At the r2SCAN level, La4N2S3 [Pnnm] shows a strongest infrared line of 284 cm-1, a strongest infrared line's intensity of 2284 km/mol, a total infrared intensity of 9330 km/mol and a highest polar longitudinal frequency of 535 cm-1.
At the r²SCAN+U and HSE06 level, Sr2FeGaO5 [Cmc21] shows a strongest infrared line of 282 cm-1, a strongest infrared line's intensity of 867 km/mol, a total infrared intensity of 5867 km/mol and a highest polar longitudinal frequency of 695 cm-1.
At the r2SCAN level, Zn5Se4S [P3m1] shows a strongest infrared line of 211 cm-1, a strongest infrared line's intensity of 649 km/mol, a total infrared intensity of 1924 km/mol and a highest polar longitudinal frequency of 330 cm-1.
At the r²SCAN and HSE06 level, SrPd2F8 [C2/m] shows a strongest infrared line of 574 cm-1, a strongest infrared line's intensity of 865 km/mol, a total infrared intensity of 2801 km/mol and a highest polar longitudinal frequency of 658 cm-1.
At the r²SCAN+U and HSE06 level, CrPuO3 [Pnma] shows a strongest infrared line of 581 cm-1, a strongest infrared line's intensity of 615 km/mol, a total infrared intensity of 4770 km/mol and a highest polar longitudinal frequency of 720 cm-1.
At the r2SCAN level, TiSn7O16 [Immm] shows a strongest infrared line of 401 cm-1, a strongest infrared line's intensity of 6200 km/mol, a total infrared intensity of 22302 km/mol and a highest polar longitudinal frequency of 758 cm-1.
At the r²SCAN+rVV10 and r²SCAN level, grumiplucite (Bi2HgS4) shows a strongest infrared line of 98 cm-1, a strongest infrared line's intensity of 1769 km/mol, a total infrared intensity of 4137 km/mol and a highest polar longitudinal frequency of 353 cm-1.
According to r²SCAN+rVV10 and r²SCAN, ZrGeTeSe3 [Cmc21] has a strongest infrared line of 193 cm-1, a strongest infrared line's intensity of 453 km/mol, a total infrared intensity of 992 km/mol and a highest polar longitudinal frequency of 276 cm-1.
According to r2SCAN, M'-YTaO4 [P2/c] has a strongest infrared line of 656 cm-1, a strongest infrared line's intensity of 1081 km/mol, a total infrared intensity of 6026 km/mol and a highest polar longitudinal frequency of 832 cm-1.
At the r2SCAN level, Cu2In2SiS6 [Cc] shows a strongest infrared line of 541 cm-1, a strongest infrared line's intensity of 413 km/mol, a total infrared intensity of 3220 km/mol and a highest polar longitudinal frequency of 587 cm-1.
At the r²SCAN+rVV10 and r²SCAN level, indium sesquitelluride [Cc] shows a strongest infrared line of 140 cm-1, a strongest infrared line's intensity of 152 km/mol, a total infrared intensity of 659 km/mol and a highest polar longitudinal frequency of 197 cm-1.
According to r²SCAN+rVV10 and r²SCAN, BaAgBiSe3 [P21/m] has a strongest infrared line of 102 cm-1, a strongest infrared line's intensity of 472 km/mol, a total infrared intensity of 1679 km/mol and a highest polar longitudinal frequency of 181 cm-1.
According to r2SCAN, ZnGaPS [R3m] has a strongest infrared line of 375 cm-1, a strongest infrared line's intensity of 426 km/mol, a total infrared intensity of 1240 km/mol and a highest polar longitudinal frequency of 403 cm-1.
At the r2SCAN level, BaSr2O3 [P-3m1] shows a strongest infrared line of 177 cm-1, a strongest infrared line's intensity of 2577 km/mol, a total infrared intensity of 4039 km/mol and a highest polar longitudinal frequency of 449 cm-1.
According to r2SCAN, strontium gallium sulfide [Fddd] has a strongest infrared line of 335 cm-1, a strongest infrared line's intensity of 230 km/mol, a total infrared intensity of 2207 km/mol and a highest polar longitudinal frequency of 407 cm-1.
According to r²SCAN+rVV10 and r²SCAN, TlHoSe2 [R-3m] has a strongest infrared line of 127 cm-1, a strongest infrared line's intensity of 644 km/mol, a total infrared intensity of 985 km/mol and a highest polar longitudinal frequency of 200 cm-1.
According to r²SCAN+rVV10 and r²SCAN, BaGaAlS4 [P4/nbm] has a strongest infrared line of 332 cm-1, a strongest infrared line's intensity of 750 km/mol, a total infrared intensity of 2333 km/mol and a highest polar longitudinal frequency of 501 cm-1.
At the r2SCAN level, LaSc(BO3)2 [R-3] shows a strongest infrared line of 1223 cm-1, a strongest infrared line's intensity of 5884 km/mol, a total infrared intensity of 10257 km/mol and a highest polar longitudinal frequency of 1372 cm-1.
According to PBEsol+U, perovskite YTiO3 has a strongest infrared line of 425 cm-1, a strongest infrared line's intensity of 802 km/mol, a total infrared intensity of 4866 km/mol and a highest polar longitudinal frequency of 684 cm-1.
At the r²SCAN+U and HSE06 level, SrCuCoF6 [C2] shows a strongest infrared line of 376 cm-1, a strongest infrared line's intensity of 356 km/mol, a total infrared intensity of 1841 km/mol and a highest polar longitudinal frequency of 524 cm-1.